Computed values

Mg3Cd3Se2Te4 in P3m1
functional: AM05+U
cell volume V: 380.8 Å³
number of formula units Z: 1

CaF2 in P4/nmm
functional: r2SCAN
unit-cell volume: 76.20 Å³
number of formula units Z: 2

Ca-Au-Zn compound Ca<sub>5</sub>Au<sub>4</sub>Zn in #123
functional: r2SCAN
unit cell volume (10 atoms): 236.1 Å³

CaPtAgGe2 in I-4m2
functional: HSE06
conventional cell volume (Z = 2): 195.9 Å³